Crystal & Symmetry & Method & Theoretical minimum direct energy gap [eV] \\
\hline
Na$_5$Cu$_3$HAs$_4$O$_{16}$ & P1 & r2SCAN+U & 2.22 \\